Formula & Space group & System & Functional & Remark & Result \\
\hline
P4/mmm FePt(100) on I4/mmm XeF2(110) & - & - & r2SCAN+rVV10 & - & shortest interfacial contact distance 1.96 Å \\
monoclinic Mo$_2$ZrO$_7$ & P2$_1$/c, monoclinic & - & r2SCAN+rVV10 & - & ρ 5.60 g/cm3; energy relative to competing phases 40 meV per atom; cohesive energy per atom 6.38 eV atom⁻¹; density of states at the Fermi level 0.19 per eV per atom \\
Zr$_{16.67}$Si$_{16.67}$O$_{66.67}$ glass & - & $\mathrm{Sb_{Si}}$ center, mean over sites & DFT-r2SCAN & the same calculation in HSE06 failed its lab check; a learned potential made the glass & E(0/+1) - E$_{VBM}$ 2.27 eV; E(−1/0) - E$_{VBM}$ 1.41 eV; E(−1/+1) - E$_{VBM}$ 1.84 eV \\
monoclinic HfGaF$_7$ & P2$_1$, monoclinic & - & r2SCAN+rVV10 & - & magnetic moment per atom 0.0 μB/atom \\
monoclinic Nb$_2$PdS$_6$ & C2/m, monoclinic & $\mathrm{Cl_{S}}$ center (site 1 of 3), 5.56% Cl & rVV10 & - & mean density of states in a window of roughly ±0.4 eV centred on E$_F$ 0.205 states/eV per atom \\
monoclinic InAu & P2$_1$/m, monoclinic & - & SCAN+rVV10 & - & mean density of states in a window of roughly ±0.4 eV centred on E$_F$ 0.283 states/eV per atom \\
monoclinic La$_6$Ge$_2$Sb$_3$Te & C2/m, monoclinic & - & r2SCAN+rVV10 & - & elastic modulus c$_{44}$ 55.8 GPa; elastic modulus c$_{55}$ 23.8 GPa; elastic modulus c$_{66}$ 19.3 GPa; elastic modulus c$_{15}$ 16.2 GPa; elastic modulus c$_{25}$ -9.9 GPa; elastic modulus c$_{35}$ -7.3 GPa \\
orthorhombic ZnHgSe$_2$ & Pna2$_1$, orthorhombic & - & r2SCAN and r2SCAN+rVV10 & - & low-frequency dielectric constant 14 \\
monoclinic Y$_2$TbSmN$_4$ & P2/m, monoclinic & - & r2SCAN shifted to the HSE06 gap & - & long-wavelength index of refraction 3.09; ε$_∞$ 9.58; refractive index at a wavelength of 589 nm 2.89; optical birefringence (λ → ∞) 0.005; birefringence value (Δn) at λ = 589 nm 0.008; lowest photon energy with direct absorption coefficient α$_{dir}$ ≥ 1 μm⁻¹ 1.16 eV \\
orthorhombic C$_2$H$_7$NaO$_4$S$_2$ & Pna2$_1$, orthorhombic & - & r2SCAN+rVV10 & - & hole effective mass along the c axis 3.5 m0; effective mass of holes in the b direction 4.1 m0 \\
triclinic Mn$_3$ZnCaSi$_5$O$_{15}$ & P$\bar{1}$, triclinic & - & r2SCAN+U & - & magnetic moment per atom 0.0 μB/atom \\
tetragonal Co$_4$MoNb$_5$ & P4/mmm, tetragonal & - & SevenNet-l3i5 (machine-learned potential) & - & ΔH$_f$ -0.1 eV atom⁻¹ \\